Co1 Mn1 Nb1 Si2 (I-4m2, tetragonal) by DFT (PBEsol) (remark: not the ground state; without LO-TO splitting) → maximum zone-center phonon frequency (no LO-TO splitting) 535 cm^-1
V$_2$SSe$_2$Te (P3m1) by rVV10 (remark: without LO-TO splitting) → maximum zone-center phonon frequency (no LO-TO splitting) 319 cm^-1
WV2C2 (R-3m) by SevenNet-l3i5 (machine-learned potential) (remark: without LO-TO splitting) → maximum zone-center phonon frequency (no LO-TO splitting) 492 cm^-1
VMg$_2$SrF$_8$ (Cmmm) by r2SCAN+U (remark: without LO-TO splitting) → maximum zone-center phonon frequency (no LO-TO splitting) 509 cm^-1
CdAg$_2$GeS$_4$ (I$\bar{4}$2m), ε_[100] = -2%, uniaxial by PET-OMat-S (machine-learned potential) (remark: without LO-TO splitting) → maximum zone-center phonon frequency (no LO-TO splitting) 348 cm^-1
OsRb$_4$O$_4$ (C2/m) by MACE-MPA-0+D3(BJ) (machine-learned potential) (remark: without LO-TO splitting) → maximum zone-center phonon frequency (no LO-TO splitting) 657 cm^-1
rock-salt SnAs (Fm-3m) by hybrid DFT (HSE06) (remark: without LO-TO splitting) → maximum zone-center phonon frequency (no LO-TO splitting) 80 cm^-1
NiCu (Pm-3m) by DFT-LDA (remark: without LO-TO splitting) → maximum zone-center phonon frequency (no LO-TO splitting) 282 cm^-1
SnNa$_2$K$_2$O$_4$ (C2/m), fixed K$_2$Na$_2$PbO$_4$ cell by DFT (r2SCAN) (remark: without LO-TO splitting) → maximum zone-center phonon frequency (no LO-TO splitting) 503 cm^-1
Ag$_3$RuMg$_4$ (P4/mmm) by DFT (PBEsol) (remark: without LO-TO splitting) → maximum zone-center phonon frequency (no LO-TO splitting) 306 cm^-1
Ca$_3$SeTe$_2$ (Immm) by rev-vdW-DF2 (remark: without LO-TO splitting) → maximum zone-center phonon frequency (no LO-TO splitting) 200 cm^-1
Sc4AsSb2Bi (P2/m), -1.2% biaxial strain in the (001) plane by PET-OMAD-S (machine-learned potential) (remark: without LO-TO splitting) → maximum zone-center phonon frequency (no LO-TO splitting) 262 cm^-1
Zn$_4$SeTe$_3$ (R3m) by PET-OMAD-S (machine-learned potential) (remark: without LO-TO splitting) → maximum zone-center phonon frequency (no LO-TO splitting) 218 cm^-1
dicalcium magnesium disilicate (P2$_1$/c) by DFT (r2SCAN) (remark: without LO-TO splitting) → maximum zone-center phonon frequency (no LO-TO splitting) 1032 cm^-1
CuAuK$_2$Se$_2$ (C2/m) by PET-OMAD-S+D3(BJ) (machine-learned potential) (remark: without LO-TO splitting) → maximum zone-center phonon frequency (no LO-TO splitting) 325 cm^-1
titanium orthosilicate (P2/c) by DFT (r2SCAN) (remark: without LO-TO splitting) → maximum zone-center phonon frequency (no LO-TO splitting) 867 cm^-1